DFT results

compound & space group & system & method & result \\
\hline
YBi$_2$InO$_6$ & P2$_1$/c, no. 14 & at a temperature of 300 K & r²SCAN & lattice thermal conductivity (a) 3.7 W/(m K); lattice thermal conductivity (b) 3.3 W/(m K); lattice thermal conductivity (c) 3.7 W/(m K) \\
Li$_3$Tc$_2$O$_6$ & C2/m, no. 12 & - & r²SCAN & hole mass (at 3° from a) 1.8 m_e; hole mass (along b) 2.9 m_e; hole mass (at 3° from the normal to the ab plane) 28 m_e \\
C$_3$H$_5$CuIN$_3$S & P2$_1$/c, no. 14 & - & r²SCAN+rVV10 & distance to the next valence band 0.00 eV \\
beta-magnesium arsenide & - & - & r²SCAN & shear modulus 26 GPa; Young's modulus 69 GPa \\
BaSr$_2$AlO & P4/mmm, no. 123 & - & r²SCAN+rVV10 & states at the Fermi level 0.46 per eV per atom \\
FrLi$_3$Te$_2$ & C2/m, no. 12 & - & r²SCAN+rVV10 & energy of formation -1.18 eV/atom \\
CsFeInF6 & C2 & - & r²SCAN+U & distance to the valence top of the other spin 1.95 eV \\
La6RuAu5 & Immm & - & r²SCAN & permittivity at 633 nm (ε1) -3.4; permittivity at 633 nm (ε2) 23 \\
K$_3$MnCl$_5$ & I4/mcm, no. 140 & - & HSE & calculated band gap 5.30 eV \\
Cu$_2$ZrS$_3$ & P2$_1$/m, no. 11 & two-dimensional crystal, 1L & HISS & calculated band gap 1.93 eV \\
SbRhF$_6$ & R$\bar{3}$, no. 148 & - & HSE06+BSE & energy of the lowest bright exciton 3.082 eV \\
Sc3AuIn2 & P4/mmm & - & MACE-MPA-0 (machine-learned potential) & shear modulus (Hill average) 27.11 GPa; Young's modulus (Hill average) 71.10 GPa; elastic constant C11 96.48 GPa; elastic constant C12 31.94 GPa; elastic constant C13 59.54 GPa; elastic constant C33 70.48 GPa \\